* Sr2HfSnO6 in Fm-3m: r²SCAN shifted to the HSE06 gap threshold energy for direct absorption of 10 per micrometer 6.86 eV, direct optical absorption coefficient α at λ = 589 nm 0.00 per μm, ideal solar conversion efficiency of a 0.5 micron thick PV cell without phonon-assisted absorption 0.0 %
* Fr2KEuF6 in Fm-3m, No. 225: r²SCAN shifted to the HSE06 gap threshold energy for direct absorption of 10 per micrometer 8.35 eV, direct optical absorption coefficient α at λ = 589 nm 0.00 per μm, ideal solar conversion efficiency of a 0.5 micron thick PV cell without phonon-assisted absorption 0.0 %